{"compound": "HfZr14Ta", "space_group": "Amm2", "method": "r2SCAN", "hull distance [meV per atom]": 90, "cohesive energy per atom [eV/atom]": 5.79, "D(EF) [per eV per atom]": 1.09, "bare Sommerfeld coefficient [mJ/(mol K²)]": 41.3, "mass per unit volume [g/cc]": 7.39, "formation energy with SOC [eV/atom]": 0.083}
{"compound": "gamma-SrRh2As2", "method": "r2SCAN", "hull distance [meV per atom]": 8, "cohesive energy per atom [eV/atom]": 4.57, "D(EF) [per eV per atom]": 0.60, "bare Sommerfeld coefficient [mJ/(mol K²)]": 7.00, "mass per unit volume [g/cc]": 7.38}
{"compound": "Zr10Zn3Bi3", "space_group": "P-62m", "method": "r2SCAN", "hull distance [meV per atom]": 67, "cohesive energy per atom [eV/atom]": 4.60, "D(EF) [per eV per atom]": 0.34, "bare Sommerfeld coefficient [mJ/(mol K²)]": 13.0, "mass per unit volume [g/cc]": 8.20, "formation energy with SOC [eV/atom]": -0.318}
{"compound": "Ca3Zn4In2", "space_group": "C2/m", "method": "r2SCAN", "hull distance [meV per atom]": 20, "cohesive energy per atom [eV/atom]": 2.28, "D(EF) [per eV per atom]": 0.39, "bare Sommerfeld coefficient [mJ/(mol K²)]": 8.28, "mass per unit volume [g/cc]": 4.91}
{"compound": "Mn3RhS6", "space_group": "R-3", "method": "r2SCAN", "hull distance [meV per atom]": 85, "cohesive energy per atom [eV/atom]": 4.06, "D(EF) [per eV per atom]": 0.41, "bare Sommerfeld coefficient [mJ/(mol K²)]": 9.7, "mass per unit volume [g/cc]": 4.37}
{"compound": "TiPd14Ag", "space_group": "P4/mmm", "method": "r2SCAN", "hull distance [meV per atom]": 21, "cohesive energy per atom [eV/atom]": 4.25, "D(EF) [per eV per atom]": 1.04, "bare Sommerfeld coefficient [mJ/(mol K²)]": 39.4, "mass per unit volume [g/cc]": 11.37}
{"compound": "Zr3CoGe2", "space_group": "Pnma", "method": "r2SCAN", "hull distance [meV per atom]": 29, "cohesive energy per atom [eV/atom]": 5.66, "D(EF) [per eV per atom]": 0.53, "bare Sommerfeld coefficient [mJ/(mol K²)]": 7.56, "mass per unit volume [g/cc]": 7.21}
{"compound": "Hf4C2As", "space_group": "Cmcm", "method": "r2SCAN", "hull distance [meV per atom]": 48, "cohesive energy per atom [eV/atom]": 7.22, "D(EF) [per eV per atom]": 0.25, "bare Sommerfeld coefficient [mJ/(mol K²)]": 4.13, "mass per unit volume [g/cc]": 12.41, "formation energy with SOC [eV/atom]": -1.006}
{"compound": "Eu3TcO6", "space_group": "R-3", "method": "r2SCAN", "hull distance [meV per atom]": 0.0, "cohesive energy per atom [eV/atom]": 5.81, "D(EF) [per eV per atom]": 1.09, "bare Sommerfeld coefficient [mJ/(mol K²)]": 25.8, "mass per unit volume [g/cc]": 7.22}
{"compound": "Mn2MoAl", "space_group": "Fm-3m", "method": "r2SCAN", "hull distance [meV per atom]": 73, "cohesive energy per atom [eV/atom]": 4.06, "D(EF) [per eV per atom]": 0.41, "bare Sommerfeld coefficient [mJ/(mol K²)]": 3.84, "mass per unit volume [g/cc]": 6.68}
{"compound": "Ni2RuRh2", "space_group": "P-3m1", "method": "r2SCAN", "hull distance [meV per atom]": 98, "cohesive energy per atom [eV/atom]": 5.20, "D(EF) [per eV per atom]": 1.35, "bare Sommerfeld coefficient [mJ/(mol K²)]": 15.95, "mass per unit volume [g/cc]": 11.14}
{"compound": "Rh5Ge2Si", "space_group": "Pbam", "method": "r2SCAN", "hull distance [meV per atom]": 19, "cohesive energy per atom [eV/atom]": 5.54, "D(EF) [per eV per atom]": 0.58, "bare Sommerfeld coefficient [mJ/(mol K²)]": 10.96, "mass per unit volume [g/cc]": 10.34}
{"compound": "BaPt4Sn4", "space_group": "P4_2/n", "method": "r2SCAN", "hull distance [meV per atom]": 69, "cohesive energy per atom [eV/atom]": 4.88, "D(EF) [per eV per atom]": 0.32, "bare Sommerfeld coefficient [mJ/(mol K²)]": 6.84, "mass per unit volume [g/cc]": 10.55, "formation energy with SOC [eV/atom]": -0.647}
{"compound": "Ti2Nb3Ge3", "space_group": "Cmcm", "method": "r2SCAN", "hull distance [meV per atom]": 49, "cohesive energy per atom [eV/atom]": 5.65, "D(EF) [per eV per atom]": 0.73, "bare Sommerfeld coefficient [mJ/(mol K²)]": 13.84, "mass per unit volume [g/cc]": 7.55}
{"compound": "Zr2TcTl", "space_group": "P4/mmm", "method": "r2SCAN", "hull distance [meV per atom]": 0.0, "cohesive energy per atom [eV/atom]": 5.25, "D(EF) [per eV per atom]": 0.35, "bare Sommerfeld coefficient [mJ/(mol K²)]": 3.28, "mass per unit volume [g/cc]": 9.91, "formation energy with SOC [eV/atom]": -0.346}
{"compound": "LaLuNi2Si4", "space_group": "Amm2", "method": "r2SCAN", "hull distance [meV per atom]": 18, "cohesive energy per atom [eV/atom]": 5.33, "D(EF) [per eV per atom]": 0.34, "bare Sommerfeld coefficient [mJ/(mol K²)]": 6.48, "mass per unit volume [g/cc]": 6.75}
{"compound": "Ta4Co5", "space_group": "I4/mmm", "method": "r2SCAN", "hull distance [meV per atom]": 127, "cohesive energy per atom [eV/atom]": 6.22, "D(EF) [per eV per atom]": 0.44, "bare Sommerfeld coefficient [mJ/(mol K²)]": 9.36, "mass per unit volume [g/cc]": 13.62, "formation energy with SOC [eV/atom]": -0.064}
{"compound": "Mo2N", "space_group": "Pbcn", "observed": "Mo2N (fcc, Fm-3m): density = 9.46 g/cm³", "method": "r2SCAN", "hull distance [meV per atom]": 45, "cohesive energy per atom [eV/atom]": 5.67, "D(EF) [per eV per atom]": 0.62, "bare Sommerfeld coefficient [mJ/(mol K²)]": 4.41, "mass per unit volume [g/cc]": 9.36}
{"compound": "Pd6Au5Ge", "space_group": "Immm", "method": "r2SCAN", "hull distance [meV per atom]": 0.0, "cohesive energy per atom [eV/atom]": 4.02, "D(EF) [per eV per atom]": 0.25, "bare Sommerfeld coefficient [mJ/(mol K²)]": 7.2, "mass per unit volume [g/cc]": 14.63, "formation energy with SOC [eV/atom]": -0.220}
{"compound": "BaSrAg3", "space_group": "Cmcm", "method": "r2SCAN", "hull distance [meV per atom]": 7, "cohesive energy per atom [eV/atom]": 2.77, "D(EF) [per eV per atom]": 0.47, "bare Sommerfeld coefficient [mJ/(mol K²)]": 5.55, "mass per unit volume [g/cc]": 5.95}
{"compound": "SrCa3Rh", "space_group": "Pm", "method": "r2SCAN", "hull distance [meV per atom]": 43, "cohesive energy per atom [eV/atom]": 2.90, "D(EF) [per eV per atom]": 0.57, "bare Sommerfeld coefficient [mJ/(mol K²)]": 6.70, "mass per unit volume [g/cc]": 2.94}
{"compound": "Sr4Au9Al13", "space_group": "P-6m2", "method": "r2SCAN", "hull distance [meV per atom]": 0.0, "cohesive energy per atom [eV/atom]": 3.89, "D(EF) [per eV per atom]": 0.34, "bare Sommerfeld coefficient [mJ/(mol K²)]": 20.5, "mass per unit volume [g/cc]": 7.94, "formation energy with SOC [eV/atom]": -0.671}
{"compound": "Fr5IrO6", "space_group": "C2/m", "method": "r2SCAN", "hull distance [meV per atom]": 14, "D(EF) [per eV per atom]": 0.44, "bare Sommerfeld coefficient [mJ/(mol K²)]": 12.5, "mass per unit volume [g/cc]": 8.27, "formation energy with SOC [eV/atom]": -1.215}
{"compound": "Hf4CoPt", "space_group": "I422", "method": "r2SCAN", "hull distance [meV per atom]": 70, "cohesive energy per atom [eV/atom]": 6.47, "D(EF) [per eV per atom]": 0.75, "bare Sommerfeld coefficient [mJ/(mol K²)]": 10.62, "mass per unit volume [g/cc]": 14.12, "formation energy with SOC [eV/atom]": -0.502}
{"compound": "Au3InSn3", "space_group": "R-3", "method": "r2SCAN", "hull distance [meV per atom]": 104, "cohesive energy per atom [eV/atom]": 3.27, "D(EF) [per eV per atom]": 0.37, "bare Sommerfeld coefficient [mJ/(mol K²)]": 6.16, "mass per unit volume [g/cc]": 10.07, "formation energy with SOC [eV/atom]": -0.064}
{"compound": "La2Pd3Si5", "space_group": "Ibam", "method": "r2SCAN", "hull distance [meV per atom]": 0.0, "cohesive energy per atom [eV/atom]": 5.22, "D(EF) [per eV per atom]": 0.26, "bare Sommerfeld coefficient [mJ/(mol K²)]": 6.1, "mass per unit volume [g/cc]": 6.77}
{"compound": "PdPtAu6", "space_group": "P4/mmm", "method": "r2SCAN", "hull distance [meV per atom]": 23, "cohesive energy per atom [eV/atom]": 3.82, "D(EF) [per eV per atom]": 0.37, "bare Sommerfeld coefficient [mJ/(mol K²)]": 6.88, "mass per unit volume [g/cc]": 18.26, "formation energy with SOC [eV/atom]": -0.031}
{"compound": "Fe4RhIr", "space_group": "C2/m", "method": "r2SCAN", "hull distance [meV per atom]": 7, "cohesive energy per atom [eV/atom]": 5.39, "D(EF) [per eV per atom]": 0.50, "bare Sommerfeld coefficient [mJ/(mol K²)]": 7.02, "mass per unit volume [g/cc]": 11.11, "formation energy with SOC [eV/atom]": -0.180}
{"compound": "Hf2NiRhCu2Al2", "space_group": "P-4m2", "method": "r2SCAN", "hull distance [meV per atom]": 45, "cohesive energy per atom [eV/atom]": 5.31, "D(EF) [per eV per atom]": 0.54, "bare Sommerfeld coefficient [mJ/(mol K²)]": 10.16, "mass per unit volume [g/cc]": 9.90, "formation energy with SOC [eV/atom]": -0.588}
{"compound": "Mo3Zn2N", "space_group": "P4_132", "method": "r2SCAN", "hull distance [meV per atom]": 33, "cohesive energy per atom [eV/atom]": 4.31, "D(EF) [per eV per atom]": 0.54, "bare Sommerfeld coefficient [mJ/(mol K²)]": 7.56, "mass per unit volume [g/cc]": 9.26}
{"compound": "BaSrAl", "space_group": "I4mm", "method": "r2SCAN", "hull distance [meV per atom]": 78, "cohesive energy per atom [eV/atom]": 2.58, "D(EF) [per eV per atom]": 0.68, "bare Sommerfeld coefficient [mJ/(mol K²)]": 4.77, "mass per unit volume [g/cc]": 3.30}
{"compound": "Sc3AsSe2", "space_group": "Immm", "method": "r2SCAN", "hull distance [meV per atom]": 6, "cohesive energy per atom [eV/atom]": 5.12, "D(EF) [per eV per atom]": 0.49, "bare Sommerfeld coefficient [mJ/(mol K²)]": 6.90, "mass per unit volume [g/cc]": 4.97}